DFT results

With PBEsol, we obtain for CNNbZr in Pmma a cell volume (Z = 2) of 91.23 Å³.
Calculations on KCu3S2 (potassium copper sulfide) in C2/m with r2SCAN yield a cell volume of 426.2 Å³ and a number of formula units Z of 4.
Calculations on Tl2O3 in Ia-3 with r2SCAN0 yield a cell volume (80 atoms) of 1146 Å³.
Calculations on Pb2NiF6 in P-3 with r2SCAN+U+rVV10 yield a cell volume (Z = 1) of 119.0 Å³ and a volume per atom of 13.22 Å³.
Calculations on B20 NiSi in P213 with PBEsol yield a cell volume (Z = 4) of 89.28 Å³.
Calculations on Cd2S3Se2Zn3 in R3m with HISS+SOC yield a cell volume (hexagonal axes) of 686.9 Å³ and a number of formula units Z of 3.
With EAM (force field), we obtain for face-centered cubic titanium a cell volume of 71.73 Å³ and a number of atoms in the cell of 4.
Calculations on In2TiH6 (indium titanium hydride) in C2/m with rVV10 yield a cell volume of 200.3 Å³ and a number of atoms in the cell of 18.
With WC, we obtain for WMoO6 (tungsten molybdenum oxide) in Pmm2 a cell volume of 112.3 Å³ and a number of formula units Z of 1.
With PBE, we obtain for Sr3Mg3N4 (strontium magnesium nitride) in P2/m a cell volume (Z = 1) of 186.6 Å³.
With PBE, we obtain for CsSrVO4 (cesium strontium vanadium oxide) in P21/m a cell volume of 293.7 Å³ and a number of atoms in the cell of 14.
With MACE-MPA-0 (machine-learned potential), we obtain for intermetallic YFeZn5 in P4/mmm (remark: not the ground state) a cell volume of 126.9 Å³ and a number of atoms in the cell of 7.
With PBEsol, we obtain for intermetallic BaCaPt2Ga2 in P-3m1 a cell volume of 135.7 Å³ and a number of formula units Z of 1.
Calculations on Rb3AlO3 (rubidium aluminum oxide) in C2/m with PBE yield a cell volume (28 atoms) of 570.4 Å³.
With HSE06, we obtain for Cu2GaAlSe4 (copper gallium aluminum selenide) in I-4 a cell volume of 352.8 Å³, a number of formula units Z of 2 and a volume per atom of 22.05 Å³.
Calculations on intermetallic Pd8In in I4/mmm with PET-OMAD-S (machine-learned potential) yield a cell volume of 269.9 Å³, a number of formula units Z of 2 and a volume per atom of 14.99 Å³.
Calculations on intermetallic TiIrNiZn in I-4m2 with r2SCAN yield a cell volume of 106.3 Å³ and a number of atoms in the cell of 8.
Calculations on intermetallic Cu5Co3 in P-6m2 with SevenNet-0 (machine-learned potential) yield a cell volume of 101.2 Å³ and a number of formula units Z of 1.
With PBEsol, we obtain for AsGaInSb in Pm a cell volume of 341.0 Å³ and a number of formula units Z of 3.
With r2SCAN+rVV10, we obtain for SbSe2Tl in P21/m a cell volume (Z = 2) of 224.8 Å³.
With PBEsol, we obtain for half-Heusler GeNiTi a cell volume of 174.9 Å³ and a number of atoms in the cell of 12.
Calculations on intermetallic TiNbMo4Ru2 in R-3m with PET-MAD-S 1.6 (machine-learned potential) yield a cell volume (hexagonal axes, 24 atoms) of 370.1 Å³.
Calculations on ordered AlAs0.375P0.125Sb0.5 in R3m with PBEsol yield a cell volume (hexagonal axes, 48 atoms) of 1233 Å³.
Calculations on Ca3Y2NpN6 in C2/m with r2SCAN yield a cell volume of 351.6 Å³, a number of atoms in the cell of 24 and a volume per atom of 14.65 Å³.
With PBEsol, we obtain for MgPbSeTe in R3m a cell volume (hexagonal axes) of 323.0 Å³ and a number of formula units Z of 3.
With PBEsol, we obtain for stannic sulfide (SnS2) in Pnnm a cell volume of 145.1 Å³ and a number of atoms in the cell of 6.
With r2SCAN, we obtain for ScCoNiSi3 (scandium cobalt nickel silicide) in I4/mmm a cell volume of 334.3 Å³ and a number of formula units Z of 4.
With PET-OMAD-S+D3(BJ) (machine-learned potential), we obtain for As2SSe2 in C2/m a cell volume (20 atoms) of 412.6 Å³.
With HSE06, we obtain for ordered EuRh2As0.5P1.5 in Amm2 (remark: doubtful: the cell isn't fully relaxed) a cell volume (20 atoms) of 329.2 Å³.
Calculations on As2In5PSb2 in Cm with PET-OMat-S (machine-learned potential) yield a cell volume of 631.1 Å³ and a number of formula units Z of 2.
Calculations on Al2GaNP2 in P3m1 with PBE yield a cell volume of 105.9 Å³ and a number of atoms in the cell of 6.
Calculations on HfZr5N6 in P4/mmm with LDA yield a cell volume (Z = 1) of 138.5 Å³.